Formula  Symmetry  Functional  Result
Tc2CdBa3O9  #164  DFT-r2SCAN  barium 5p occupation number per atom 5.9; centre of gravity of the occupied Ba 5p states with respect to the top of the valence band -12.04 eV; cadmium 4d occupation number per atom 9.9; centre of gravity of the occupied Cd 4d states with respect to the top of the valence band -7.95 eV; technetium 4d occupation number per atom 4.6; centre of gravity of the occupied Tc 4d states with respect to the top of the valence band -4.40 eV
RuLaCa2Ba  #123  DFT-r2SCAN  barium 5p occupation number per atom 6.0; barium 5p band centre (filled states only, Fermi level at zero) -14.60 eV; lanthanum 5d occupation number per atom 2.5; lanthanum 5d band centre (filled states only, Fermi level at zero) -1.56 eV; lanthanum 4f occupation number per atom 0.2; lanthanum 4f band centre (filled states only, Fermi level at zero) -1.40 eV